Computed values

- RbYPo2 in R-3m: r2SCAN+SOC hole-band spin splitting 0.00 meV, VB spin-splitting coefficient α 0.00 eV Å, conduction-band spin splitting 0.00 meV, spin-splitting coefficient α for conduction electrons 0.00 eV Å
- monoclinic Sc2Br3 in C2/m: r2SCAN+SOC hole-band spin splitting 0.00 meV, VB spin-splitting coefficient α 0.00 eV Å, conduction-band spin splitting 0.00 meV, spin-splitting coefficient α for conduction electrons 0.00 eV Å
- triclinic C10H6BrNO2 in P-1: r2SCAN+SOC hole-band spin splitting 0.00 meV, VB spin-splitting coefficient α 0.00 eV Å, conduction-band spin splitting 0.00 meV, spin-splitting coefficient α for conduction electrons 0.00 eV Å
- trigonal KTlCdCl6 in P312: r2SCAN+SOC hole-band spin splitting 8 meV, VB spin-splitting coefficient α 0.05 eV Å, conduction-band spin splitting 0.00 meV